First-principles data

Compound; Symmetry; Functional; Result; observed
Pd₂Cu₅Ag; I4/mmm, tetragonal; DFT (r2SCAN); "field gradient Vzz (Pd) -1.12 ×10²¹ V/m²; field gradient's asymmetry (Pd) 0.31; quadrupole coupling size (Pd) 17.8 MHz; highest NQR line (Pd) 5.26 MHz; field gradient Vzz (Ag) 5.13 ×10²¹ V/m²; field gradient's asymmetry (Ag) 0.00"; -
K2HfF6; C2/c; DFT (r2SCAN); "energy above hull 0.0 meV/atom; cohesive energy 5.19 eV/atom; density 4.80 g/cm³; formation energy with spin-orbit coupling -3.710 eV/atom"; density = 4.76 g/cm³
Hf2CoGa; P21/m; DFT (r2SCAN); states at Fermi level with spin-orbit coupling 0.51 per eV per atom; -
Fe₂Rh₅Ge; P4/mmm, tetragonal; r2SCAN, with independent particles; "film's extinction coefficient k at 365 nm 3.46; film's refractive index n at 365 nm 2.04"; -